At the r²SCAN level, orthorhombic HfIr2Al3 [Pmc2_1] shows a L* value of 73, an a* (CIELAB colour) of 0.00, a CIE b* of -1 and a CIELAB chroma of 1. According to r²SCAN, BaSrAgGe3 [Fmmm] has an absorption cross section per unit volume of a small sphere in water from 400 to 700 nm of 12 μm²/μm³ and an absorption cross section per unit volume of a small sphere in water from 700 to 1350 nm of 5.6 μm²/μm³.